First-principles data

Compound; Space group; Method; Result
SnMg2GeP4; I-4; HSE; net moment per formula unit 0.00 μB
Ba7Ti4O15; I4/mmm; r2SCAN+rVV10; total spin moment 0.00 μB per formula unit
kesterite SnZnAg2Te4; -; r2SCAN+rVV10; magnetic moment per formula unit 0.00 μB
RaSrHf2O6; Cmmm; r²SCAN; magnetic moment 0.00 μB per formula unit